DFT results

Q: What does DFT-PBE give for ordered Mg0.75Zn0.25O (P4/mmm)?
A: The cell volume is 78.18 Å³ and the number of atoms in the cell is 8.

Task: estimate the PET-OMat-S (machine-learned potential) result for BaAlSnH (P3m1).
Answer: conventional cell volume (4 atoms) 98.79 Å³

Task: estimate the RPBE result for rock salt lutetium(III) nitride.
Answer: unit cell volume 110.7 Å³ and number of formula units Z 4

Q: What does DFT-PBE give for Ba3ThSe7 (Imm2)?
A: The unit cell volume is 711.3 Å³, the number of atoms in the cell is 22 and the volume per atom is 32.33 Å³.